formula; space group; system; theory; remark; result
Fe₄As₃; C2/m, monoclinic; -; r2SCAN; -; "Fe 3d partial density of states at the Fermi level per eV per Fe atom 0.75; As 4s partial density of states at the Fermi level per eV per As atom 0.044; As 4p partial density of states at the Fermi level per eV per As atom 0.24"
TiZrC₂ (112̄0) surface; R3̄m, rhombohedral; slab thickness = 4.8 Å; PET-OMat-S (machine-learned potential); -; surface energy 3.18 J/m²
RbAlAs2O7; P-1; -; r2SCAN; -; "effective mass of holes at 6° to the b-axis 3.6 m_0; hole mass 7° off the ab-plane normal 6.6 m_0; hole eff. mass (12° from a) 21 m_0"
Nb₃Bi₄LiO₁₄; C2/c, monoclinic; -; r2SCAN; without LO-TO splitting; highest optical phonon frequency at Γ 851 1/cm
Rh₄Cr; I4/m, tetragonal; uniaxially strained by -0.5% along [100]; PBEsol; -; lowest zone-center optical phonon frequency (negative if imaginary) 165.4 1/cm
tetragonal CuAlS₂(101) on NaCl-type NaI(100), coincidence cell 2; -; -; r2SCAN+rVV10; -; "work of separation 0.250 J/m²; minimum atom–atom distance between film and substrate 2.64 Å; interface dipole Δ 0.812 eV"
Zr₂HfSc₅; Pbam, orthorhombic; -; r2SCAN; -; volume per atom 23.9 Å^3/atom
α-Al2O3; R-3c; La on Al's site next to Y on Al's site; HSE06; -; "ε(2+/1+) − E_v 0.45 eV; E_c − ε(2+/1+) 7.65 eV; ε(1+/0) − E_v 0.94 eV; E_c − ε(1+/0) 7.16 eV; ε(0/1-) − E_v 7.93 eV; E_c − ε(0/1-) 0.18 eV"
Y3AlN2; P63/mmc; -; r2SCAN; metallic, and in good metals electrons carry most of the heat; "bulk/shear modulus ratio 1.48; P-wave velocity V_P 6.55 km s⁻¹; v_t 3.91 km s⁻¹; average sound speed v_avg 4.32 km s⁻¹; characteristic Debye temperature Θ 488 K; κ_min 1.1 W/mK"
MoDySr₂O₆; P2₁/c, monoclinic; -; r2SCAN+U; -; elastic modulus c46 -2.5 GPa
Fe₂Mn₆Ca₃Sr₅O₂₄; Pm, monoclinic; -; r2SCAN+U; -; μ_Fe 3.44 Bohr magnetons
a-Ho₀.₈Ta₀.₂O₁.₇ on top of Si; -; -; r2SCAN with hybrid band edges; "a learned potential made the glass; this method failed its lab check; 4f levels left out"; "conduction band offset ΔE_c (positive if lower in Si) 1.633 eV; valence band offset ΔE_v (positive if lower in Ho₀.₈Ta₀.₂O₁.₇) 3.113 eV"
RhScBa₃O₆; R3̄c, rhombohedral; at a temperature of 600 K; r2SCAN; -; "lattice thermal conductivity 3.1 W/mK; isotopically pure κ_ph 3.1 W/mK; lattice thermal conductivity at a grain size of 100 nm 2.6 W/mK; thermal diffusivity of the lattice 1.2 mm²/s; C_V/V 2.57 MJ/(m³ K); mode-heat-capacity-weighted average anharmonic linewidth as a percentage of frequency 3.4"
Ga₂Ni₂YCa; P4mm, tetragonal; -; PBEsol; -; volume per atom 18.8 Å^3/atom
monocalcium arsenate; P1̄, triclinic; -; r2SCAN; -; "elastic shear modulus 25.1 GPa; Young's modulus of elasticity 63.5 GPa; Poisson's ratio 0.27; ρ 3.28 g/cc; bulk modulus (K) 41.9 GPa; elastic anisotropy index Aᵁ 1.1"
Ni₄PtMo; F4̄3m, cubic; neutral antisite molybdenum on the nickel sublattice, 24-atom cell, chemical potentials of the pure elements; rev-vdW-DF2; doubtful: it includes the strain energy of another functional's geometry; defect formation enthalpy ΔH_f 0.94 eV